formula  symmetry  theory  result
Li₄NiSn₄O₁₂  C2/m, monoclinic  DFT-r2SCAN  volume of the conventional unit cell 951.7 Å³; number of atoms in the cell 84
BaPt₃O₄  Pm-3n, cubic  DFT-r2SCAN  unit cell volume (16 atoms) 214.1 Å³
TiNbSi₄  F222, orthorhombic  DFT-PBE  unit cell volume 347.0 Å³; number of formula units Z 4; volume per atom 14.46 Å³
Co₂MnSiO₆  Pna2₁, orthorhombic  r2SCAN+U  unit cell volume 398.0 Å³; number of atoms in the cell 40
CdTeMoO₆  P-42₁m, tetragonal  r2SCAN+D3(BJ)  unit cell volume (Z = 2) 249.9 Å³; volume per atom 13.88 Å³
V₂CN  P6₃/mmc, hexagonal  DFT-r2SCAN  cell volume 70.64 Å³; number of formula units Z 2; volume per atom 8.830 Å³
α-cadmium sulfate  Pmn2₁, orthorhombic  DFT (LDA)  unit cell volume (12 atoms) 138.9 Å³
In2NP  P-4m2  DFT-PBE  volume of the conventional unit cell 83.35 Å³; number of atoms in the cell 4
Ga₆PAs₃Sb₂  P3m1, trigonal  DFT-PBEsol  volume of the conventional unit cell 289.5 Å³; number of formula units Z 1
WNbCo₆  P-6m2, hexagonal  DFT-PBE  conventional cell volume 93.88 Å³; number of atoms in the cell 8; volume per atom 11.73 Å³
CaLaAuSi3  Fmmm  DFT-r2SCAN  unit-cell volume 1057 Å³; number of atoms in the cell 48
TaNi₆Cd  P4/mmm, tetragonal  BEEF-vdW  unit cell volume 102.9 Å³; number of atoms in the cell 8
SrSe2  Pnnm  DFT (LDA)  unit-cell volume (Z = 2) 185.4 Å³
Sc₃RhNi₂  P4/mmm, tetragonal  DFT-r2SCAN  unit cell volume (6 atoms) 95.57 Å³
NaBaFeF₆  P-31c, trigonal  PBE+U  unit cell volume 304.6 Å³; number of formula units Z 2
CdSe  P42/mnm  r2SCAN+D4  unit cell volume (Z = 4) 239.6 Å³
K2SnSeTe  P21/m  DFT-r2SCAN  volume of the conventional unit cell 394.1 Å³; number of formula units Z 2
AcTe  Pm-3m, cubic  DFT-r2SCAN  unit-cell volume 68.26 Å³; number of atoms in the cell 2
2H-copper gallium oxide  -  DFT-PBE  unit-cell volume 90.89 Å³; number of atoms in the cell 8; volume per atom 11.36 Å³
C15 HfMo₂  -  r2SCAN+D3  unit-cell volume (24 atoms) 425.0 Å³
Li₅Al₁₀Nb₃V₂N₂₀  P2₁, monoclinic  DFT-r2SCAN  cell volume 886.4 Å³; number of formula units Z 2
Ge₇S₂Se₅  R-3m, rhombohedral  DFT-PBEsol  conventional cell volume (hexagonal axes, Z = 3) 906.3 Å³
GaVO₂Se₂  P-6m2, hexagonal  PBE+D3(BJ)  volume of the conventional unit cell 89.76 Å³; number of atoms in the cell 6
Au₂In₂BiSb  R3m, rhombohedral  r2SCAN-L  conventional cell volume (hexagonal axes, Z = 3) 475.9 Å³